Computed values

According to r2SCAN meta-GGA, ordered Ba₀.₅Sr₀.₅In (P4/mmm, No. 123) has an interband ε2 (3 eV) of 5.7 and an interband ε2 (5 eV) of 3.6.
At the r2SCAN meta-GGA level, La₂O₂Se (lanthanum oxyselenide) (P6₃/mmc, No. 194) shows a mean electron effective mass of 0.96 m_e.
According to r2SCAN+rVV10, ScSiSe₃ (R-3, No. 148) has a mean electron effective mass of 0.99 m_e.
At the r2SCAN+rVV10 level, Rb₂AgBrCl₆ (I4/mmm, No. 139) shows a band centre from the valence band top (filled shells, Cl 3p) of -2.82 eV.
At the HSE06 hybrid DFT level, Na₄P₃ (Cmcm, No. 63) shows a calculated band gap of 0.00 eV.
According to r2SCAN+rVV10, BaAu₂SnS₄(011) (C222₁, No. 20) (terminated by AuS₂ over 2 S, from the bulk band edges) has a surface ionization energy of 5.47 eV.
According to r2SCAN meta-GGA, Mo₄MnSiB₂ (I4/mcm, No. 140) has a log moment slope with log volume of 1.58 and a hydrostatic bulk modulus of 265 GPa.
At the r2SCAN meta-GGA level, ScZr₂Ir₂ (Cmcm, No. 63) shows a magnetisation of 0.038 T and a spin polarisation at Fermi level of -10 %.
At the r2SCAN meta-GGA level, Mg₄Ni₅Bi₄ (R3m, No. 160) shows a nearest neighbours (Mg–Ni) of 2.60 Å and a nearest neighbours (Ni–Bi) of 2.64 Å.
At the HSE12s level, Cd6Co (R-3) (remark: doubtful) shows a spin polarisation near the Fermi level of 3.40 %.
At the r2SCAN meta-GGA level, CoSn₄ (Ccce, No. 68) shows a sizes of spin moments (with spin-orbit coupling, Co) of 0.37 μB.
According to DFT-LDA, MnRh₄CuGa₂ (P4/mmm, No. 123) has a density of states within about 0.2 eV of the Fermi level of 0.741 states/eV per atom, a spin polarisation near the Fermi level of 57.28 % and a largest spin moment on one atom of 3.025 μB.